r2SCAN+rVV10 gives amorphous Si68B17La15 oxide (remark: a learned potential made the glass) a vibrational entropy (300 K) of 1.90 k_B per atom and a zero-point energy per atom of 101 meV/atom.